First-principles data

When SrMg2As2 (P-3m1) is calculated with r2SCAN+rVV10, the mean vibrational wavenumber of the Sr sublattice is 113 cm⁻¹, the mean vibrational wavenumber of the Mg sublattice is 240 cm⁻¹ and the mean vibrational wavenumber of the As sublattice is 149 cm⁻¹.
When CuAuF6 (R-3) is calculated with r²SCAN, the mean vibrational wavenumber of the Cu sublattice is 260 cm⁻¹, the mean vibrational wavenumber of the Au sublattice is 155 cm⁻¹ and the mean vibrational wavenumber of the F sublattice is 278 cm⁻¹.
We ran r2SCAN+rVV10 on SrCa2As2 (P-3m1) and found that its mean vibrational wavenumber of the Sr sublattice is 99 cm⁻¹, its mean vibrational wavenumber of the Ca sublattice is 181 cm⁻¹ and its mean vibrational wavenumber of the As sublattice is 131 cm⁻¹.
We ran r²SCAN on Ba3AlB3O9 (No. 148) and found that its mean vibrational wavenumber of the Ba sublattice is 110 cm⁻¹, its mean vibrational wavenumber of the Al sublattice is 384 cm⁻¹, its mean vibrational wavenumber of the B sublattice is 889 cm⁻¹ and its mean vibrational wavenumber of the O sublattice is 476 cm⁻¹.
We ran r²SCAN on fluorite-type RaF2 and found that its mean vibrational wavenumber of the Ra sublattice is 81 cm⁻¹ and its mean vibrational wavenumber of the F sublattice is 206 cm⁻¹.
We ran r²SCAN on AlSr2NaP3 (No. 12) and found that its mean vibrational wavenumber of the Na sublattice is 153 cm⁻¹, its mean vibrational wavenumber of the Sr sublattice is 110 cm⁻¹, its mean vibrational wavenumber of the Al sublattice is 297 cm⁻¹ and its mean vibrational wavenumber of the P sublattice is 233 cm⁻¹.
When orthorhombic W3Lu2O12 is calculated with r²SCAN, the mean vibrational wavenumber of the Lu sublattice is 133 cm⁻¹, the mean vibrational wavenumber of the W sublattice is 206 cm⁻¹ and the mean vibrational wavenumber of the O sublattice is 443 cm⁻¹.
When Ta2Zn3O8 (No. 15) is calculated with r²SCAN, the mean vibrational wavenumber of the Zn sublattice is 186 cm⁻¹, the mean vibrational wavenumber of the Ta sublattice is 175 cm⁻¹ and the mean vibrational wavenumber of the O sublattice is 464 cm⁻¹.
When NiTm2BaO5 (No. 71) is calculated with r2SCAN+U, the mean vibrational wavenumber of the Ba sublattice is 99 cm⁻¹, the mean vibrational wavenumber of the Tm sublattice is 142 cm⁻¹, the mean vibrational wavenumber of the Ni sublattice is 240 cm⁻¹ and the mean vibrational wavenumber of the O sublattice is 386 cm⁻¹.
We ran r2SCAN+rVV10 on SmK2P2S7 (No. 5) and found that its mean vibrational wavenumber of the K sublattice is 98 cm⁻¹, its mean vibrational wavenumber of the Sm sublattice is 106 cm⁻¹, its mean vibrational wavenumber of the P sublattice is 418 cm⁻¹ and its mean vibrational wavenumber of the S sublattice is 237 cm⁻¹.
When hexagonal V5Si3 is calculated with r²SCAN, the mean vibrational wavenumber of the V sublattice is 246 cm⁻¹ and the mean vibrational wavenumber of the Si sublattice is 352 cm⁻¹.
When ordered Na0.5Li0.5BNH5 (No. 2) is calculated with r²SCAN, the mean vibrational wavenumber of the Na sublattice is 146 cm⁻¹, the mean vibrational wavenumber of the Li sublattice is 348 cm⁻¹, the mean vibrational wavenumber of the B sublattice is 642 cm⁻¹, the mean vibrational wavenumber of the N sublattice is 543 cm⁻¹ and the mean vibrational wavenumber of the H sublattice is 1491 cm⁻¹.
We ran r2SCAN+rVV10 on Ga2Te5 (No. 12) and found that its mean vibrational wavenumber of the Ga sublattice is 156 cm⁻¹ and its mean vibrational wavenumber of the Te sublattice is 98 cm⁻¹.
We ran r²SCAN on Al2SrAs2O7 (No. 155) and found that its mean vibrational wavenumber of the Sr sublattice is 117 cm⁻¹, its mean vibrational wavenumber of the Al sublattice is 487 cm⁻¹, its mean vibrational wavenumber of the As sublattice is 239 cm⁻¹ and its mean vibrational wavenumber of the O sublattice is 460 cm⁻¹.
When Mo2Hg2O7 (No. 2) is calculated with r²SCAN, the mean vibrational wavenumber of the Hg sublattice is 83 cm⁻¹, the mean vibrational wavenumber of the Mo sublattice is 277 cm⁻¹ and the mean vibrational wavenumber of the O sublattice is 436 cm⁻¹.
We ran r2SCAN+rVV10 on SnAu2BaSe3S (No. 1) and found that its mean vibrational wavenumber of the Ba sublattice is 65 cm⁻¹, its mean vibrational wavenumber of the Au sublattice is 73 cm⁻¹, its mean vibrational wavenumber of the Sn sublattice is 141 cm⁻¹, its mean vibrational wavenumber of the Se sublattice is 145 cm⁻¹ and its mean vibrational wavenumber of the S sublattice is 236 cm⁻¹.
When MnH4P2O4 (No. 148) is calculated with r²SCAN, the mean vibrational wavenumber of the Mn sublattice is 183 cm⁻¹, the mean vibrational wavenumber of the H sublattice is 1382 cm⁻¹, the mean vibrational wavenumber of the P sublattice is 484 cm⁻¹ and the mean vibrational wavenumber of the O sublattice is 446 cm⁻¹.
We ran r2SCAN+rVV10 on Tl2SiSe3 (P-1) and found that its mean vibrational wavenumber of the Tl sublattice is 41 cm⁻¹, its mean vibrational wavenumber of the Si sublattice is 361 cm⁻¹ and its mean vibrational wavenumber of the Se sublattice is 126 cm⁻¹.
When NbInBa4O8 (No. 65) is calculated with r²SCAN, the mean vibrational wavenumber of the Ba sublattice is 102 cm⁻¹, the mean vibrational wavenumber of the In sublattice is 183 cm⁻¹, the mean vibrational wavenumber of the Nb sublattice is 255 cm⁻¹ and the mean vibrational wavenumber of the O sublattice is 346 cm⁻¹.
When MnSO4 (No. 63) is calculated with r2SCAN+U, the mean vibrational wavenumber of the Mn sublattice is 175 cm⁻¹, the mean vibrational wavenumber of the S sublattice is 689 cm⁻¹ and the mean vibrational wavenumber of the O sublattice is 511 cm⁻¹.
We ran r²SCAN on Ru3HfBa4O12 (No. 166) and found that its mean vibrational wavenumber of the Ba sublattice is 93 cm⁻¹, its mean vibrational wavenumber of the Hf sublattice is 160 cm⁻¹, its mean vibrational wavenumber of the Ru sublattice is 264 cm⁻¹ and its mean vibrational wavenumber of the O sublattice is 392 cm⁻¹.
We ran r2SCAN+rVV10 on MoSbOF9 (No. 14) and found that its mean vibrational wavenumber of the Mo sublattice is 281 cm⁻¹, its mean vibrational wavenumber of the Sb sublattice is 243 cm⁻¹, its mean vibrational wavenumber of the O sublattice is 471 cm⁻¹ and its mean vibrational wavenumber of the F sublattice is 325 cm⁻¹.
We ran r²SCAN on L12 Pd3La (No. 221) and found that its mean vibrational wavenumber of the La sublattice is 115 cm⁻¹ and its mean vibrational wavenumber of the Pd sublattice is 105 cm⁻¹.
We ran r2SCAN+U on GaFeF6 (No. 148) and found that its mean vibrational wavenumber of the Fe sublattice is 283 cm⁻¹, its mean vibrational wavenumber of the Ga sublattice is 258 cm⁻¹ and its mean vibrational wavenumber of the F sublattice is 317 cm⁻¹.